formula; symmetry; functional; computed smallest direct gap [eV]; bandgap calculated with spin–orbit coupling (SOC) [eV]
C15H13ClN4O2; P-1; HSE06; 3.38; 3.38